## Ba(110) on Ti2N(110) (anti-rutile structure)
r2SCAN+rVV10 results
W_sep: 1.73 J m⁻²
interfacial work of adhesion (bounded above by 2γ of the metal): 0.80 J m⁻²
Young contact angle θ_Y: 0 °
interfacial distance: 2.34 angstrom

## Ho2Ti2O7 (Fd-3m)
DFT-r2SCAN results
modulus of rigidity: 114 GPa
elastic modulus: 289 GPa

## TiTaMo (C2/m, #12), (20-1) facet
the study of adsorption in HSE06 (starting from r2SCAN's structures) results
H adsorption energy (HSE06): -1.17 eV
N adsorption energy (HSE06): -3.11 eV
HSE06 adsorption energy difference ΔE_H* − ΔE_N*: 1.94 eV

## CaGd2Po4 (P2/m)
r2SCAN+rVV10 results
electron effective mass: 0.42 mₑ

## Pb2CdO2Cl2 (C2/m, #12), mobile holes (h⁺)
r2SCAN with spin–orbit coupling results
Seebeck coefficient S at T = 900 K and doping concentration 1e+18 cm⁻³: 728 uV/K
Seebeck coefficient S at T = 900 K and doping concentration 1e+19 cm⁻³: 529 uV/K
Seebeck coefficient S at T = 900 K and doping concentration 1e+20 cm⁻³: 334 uV/K
Seebeck coefficient S at T = 900 K and doping concentration 1e+21 cm⁻³: 158 uV/K

## Al2S3 (I41/amd), (110) surface, ending in half a plane of Al over Al3S6, from the bulk band edges
DFT-r2SCAN results
surface electron affinity: 4.16 eV

## orthorhombic CaGe2O5, lithium dopant on a calcium site
r2SCAN with HSE06 band edges results
remark: further charges may be stable
unpaired electron number in the q = 0 state: 1
unpaired electron number in the q = -1 state: 0.00

## SnHfO3 (R3m)
DFT-PBEsol results
harmonic average of the effective mass of holes over crystal directions: 0.882 mₑ
Hill-averaged shear modulus G_H: 56.70 GPa
Young's modulus (Voigt–Reuss–Hill average): 148.7 GPa
elastic stiffness coefficient c11: 246.8 GPa
elastic stiffness coefficient c12: 123.3 GPa

## YPdCuGe2 (I-4m2, #119)
DFT-r2SCAN results
principal component of the electric field gradient at the copper site: 0.44 ×10²¹ V/m²
EFG asymmetry parameter η at the Cu site: 0.00
Cu quadrupolar coupling magnitude: 2.35 MHz
max. NQR freq. (Cu): 1.17 MHz
principal component of the electric field gradient at the germanium site: 4.50 ×10²¹ V/m²
EFG asymmetry parameter η at the Ge site: 0.18

## Ca2CuAuO4 (P4/mmm, #123)
DFT-HSE06 results
lowest zone-centre optic mode frequency (negative when imaginary): -114.4 cm-1

## Sr2(CN2)F2 (P-3m1, #164)
diffusion Monte Carlo on cohesion (with LDA's fixed nodes) results
atomisation energy per atom calculated with diffusion QMC: 5.56 eV atom⁻¹

## Ag(C4H4N2)(NO2) (C2/c, #15), mobile holes (h⁺)
HSE06 with spin–orbit coupling results
Seebeck coefficient S at T = 900 K and doping concentration 1e+18 cm⁻³: 768 uV/K
Seebeck coefficient S at T = 900 K and doping concentration 1e+19 cm⁻³: 570 uV/K
Seebeck coefficient S at T = 900 K and doping concentration 1e+20 cm⁻³: 372 uV/K
Seebeck coefficient S at T = 900 K and doping concentration 1e+21 cm⁻³: 178 uV/K

## Mg2SnSiAs4 (I-4), Sn vacancy, in the growth that favours it most
r2SCAN+rVV10 with HSE06 band edges results
remark: further charges may be stable
defect formation energy at mid-gap: 2.67 eV

## FeGa2S5 (Pmn21, #31)
r2SCAN+rVV10 results
formation enthalpy: -0.56 eV atom⁻¹

## HfCoCuGa (F-43m)
DFT-r2SCAN results
shortest Co–Ga bond length: 2.64 angstrom
shortest Hf–Co bond length: 2.64 angstrom
shortest Hf–Cu bond length: 2.64 angstrom

## Cr2VTe6 (C2/m, #12)
r2SCAN+rVV10 results
V quadrupolar coupling magnitude: 2.29 MHz
max. NQR freq. (V): 0.488 MHz